formula & space group & case & theory & remark & result \\
\hline
BaAu2SnSeS3 & P1 & - & r2SCAN+rVV10 & - & E_form -0.85 eV/atom \\
Sr5Si2N6 & C2/c & CB electrons & HSE06 with spin–orbit coupling & - & (PF/τ)_max (300 K) 2.6 ×10¹⁰ W/(m K² s); (PF/τ)_max (600 K) 6.6 ×10¹⁰ W/(m K² s) \\
glassy SiBAlOxNy (Si:B:Al = 39:35:26, O:N = 62:38) & - & - & r2SCAN with HSE06's shift & a learned potential made the glass & computed E_g (Tauc) 5.261 eV; index of refraction (n) for 633 nm light 1.706 \\
Mg2Ni2AgZn5 & P4/mbm & - & r2SCAN & - & closest Ni–Zn contact distance 2.42 Å; closest Mg–Ni contact distance 2.56 Å; closest Ag–Zn contact distance 2.73 Å \\
TiAu8 & I4/mmm & - & HSE06 & doubtful: it includes the strain energy of another functional's geometry & E_form -0.07 eV/atom \\
Mg5ZnIn & P4/mmm & - & r2SCAN & - & PDOS(E_F) of zinc 3d orbitals per eV per atom of Zn 0.004; PDOS(E_F) of indium 5s orbitals per eV per atom of In 0.073; PDOS(E_F) of indium 5p orbitals per eV per atom of In 0.54 \\
Cs2CuHgCl6 & I4/mmm & - & r2SCAN+U+rVV10 & - & Cu spin moment magnitude (with SOC) 0.54 μ_B \\
V4W4Mo3 & C2/m & (80-1) facet, outermost layer V4W4Mo3, subsurface V4W4Mo3 & r2SCAN & - & scalar surface stress ½ Tr f (positive if tensile) 3.9 N/m \\
LaZnAl & Imma & - & r2SCAN & - & magnitude of the Zn quadrupole coupling constant 4.52 MHz; Zn NQR frequency ν_NQR (highest line) 1.22 MHz; principal component of the electric field gradient at the aluminum site 2.01 ×10²¹ V/m²; Al quadrupolar asymmetry parameter η_Q 0.21; magnitude of the Al quadrupole coupling constant 7.13 MHz; Al NQR frequency ν_NQR (highest line) 2.12 MHz \\
NaSnH & P2_1/m & - & AM05 & - & atomic volume 21.6 A^3/atom \\
BaCaGeS4 & P21/m & Cl substituting for S (site 1 of 3), 1 in 16 & HSE06 & - & computed widest gap in the density of states around E_F 1.398 eV; computed HOMO-LUMO gap 1.398 eV; total magnetic moment per cell 1 μ_B; largest atomic spin magnetic moment 0.222 μ_B \\
Mo5S6Se4 & Cm & isolated sheet, 1 ML & HSE06+D3(BJ) & doubtful: it includes the strain energy of another functional's geometry & E_form -0.79 eV/atom \\